Simulation summary

At the r2SCAN meta-GGA level, Nb3Ir2Pt (space group P4/mmm) shows an elastic modulus c11 of 451 GPa, an elastic modulus c12 of 142 GPa, an elastic modulus c13 of 184 GPa, an elastic modulus c33 of 461 GPa, an elastic modulus c44 of 140 GPa and an elastic modulus c66 of 45.7 GPa.

According to r2SCAN+rVV10, C14H20CoCuN4O12 (space group P-1, #2) has an elastic modulus c44 of 6.2 GPa, an elastic modulus c55 of 7.0 GPa, an elastic modulus c66 of 5.4 GPa, an elastic modulus c14 of -2.0 GPa, an elastic modulus c15 of 1.7 GPa and an elastic modulus c16 of 0.8 GPa.

According to r2SCAN meta-GGA, Ca4RhP (calcium rhodium phosphide) (space group P4/mmm, #123) has an elastic modulus c11 of 68.1 GPa, an elastic modulus c12 of 45.0 GPa, an elastic modulus c13 of 14.7 GPa, an elastic modulus c33 of 97.1 GPa, an elastic modulus c44 of 1.6 GPa and an elastic modulus c66 of 42.2 GPa.

According to r2SCAN meta-GGA, BaCoGe2 (barium cobalt germanide) (space group Cmcm, #63) has an elastic modulus c44 of 55.8 GPa, an elastic modulus c55 of 35.0 GPa and an elastic modulus c66 of 36.7 GPa.

According to r2SCAN meta-GGA, lithium yttrium double molybdate (space group P-1, #2) has an elastic modulus c45 of 4.3 GPa, an elastic modulus c46 of 3.7 GPa and an elastic modulus c56 of -1.1 GPa.

According to r2SCAN meta-GGA, the La-Pt-Cu-Ga compound La2Pt4CuGa3 (space group P-4m2, #115) has an elastic modulus c11 of 159 GPa, an elastic modulus c12 of 106 GPa, an elastic modulus c13 of 119 GPa, an elastic modulus c33 of 169 GPa, an elastic modulus c44 of 46.6 GPa and an elastic modulus c66 of 18.0 GPa.

According to r2SCAN meta-GGA, LiLa2VO6 (space group P-1) has an elastic modulus c44 of 35.9 GPa, an elastic modulus c55 of 34.1 GPa, an elastic modulus c66 of 42.5 GPa, an elastic modulus c14 of -2.2 GPa, an elastic modulus c15 of 11.8 GPa and an elastic modulus c16 of 11.7 GPa.

According to r2SCAN meta-GGA, La2Fe2Si2B (space group C2/m) has an elastic modulus c44 of 52.3 GPa, an elastic modulus c55 of 34.8 GPa, an elastic modulus c66 of 45.0 GPa, an elastic modulus c15 of -3.9 GPa, an elastic modulus c25 of 0.8 GPa and an elastic modulus c35 of -31.1 GPa.

According to r2SCAN meta-GGA, Sr3CaBi2O9 (strontium calcium bismuth oxide) (space group P-1, #2) has an elastic modulus c45 of -0.7 GPa, an elastic modulus c46 of -0.7 GPa and an elastic modulus c56 of 2.9 GPa.

According to r2SCAN meta-GGA, the Fe-Ga-Al compound FeGaAl (space group Pmmm, #47) has an elastic modulus c11 of 331 GPa, an elastic modulus c12 of 56.9 GPa, an elastic modulus c13 of 31.2 GPa, an elastic modulus c22 of 258 GPa, an elastic modulus c23 of -0.8 GPa and an elastic modulus c33 of 253 GPa.

At the r2SCAN+rVV10 level, C9H7FeO4 (space group P-1, #2) shows an elastic modulus c24 of -4.8 GPa, an elastic modulus c25 of -1.1 GPa, an elastic modulus c26 of -2.1 GPa, an elastic modulus c34 of 3.7 GPa, an elastic modulus c35 of -1.4 GPa and an elastic modulus c36 of 2.1 GPa.

At the r2SCAN meta-GGA level, Sc4HfN5 (scandium hafnium nitride) (space group Immm, #71) shows an elastic modulus c11 of 467 GPa, an elastic modulus c12 of 110 GPa, an elastic modulus c13 of 99.5 GPa, an elastic modulus c22 of 472 GPa, an elastic modulus c23 of 111 GPa and an elastic modulus c33 of 458 GPa.